Computed values

With PET-OMat-S (machine-learned potential), we obtain for MnCo2Pb in Fm-3m a cell volume of 226.3 Å³, a number of atoms in the cell of 16 and a volume per atom of 14.14 Å³.

With r2SCAN+U, we obtain for Tl2VF5 in P4/mmm a unit cell volume of 151.6 Å³ and a number of atoms in the cell of 8.

With r2SCAN meta-GGA, we obtain for ScGe2TaO8 in I-4m2 a cell volume V (24 atoms) of 268.1 Å³.

With SevenNet-l3i5 (machine-learned potential), we obtain for Ga2SSeTe in Cm a unit-cell volume (Z = 2) of 278.9 Å³.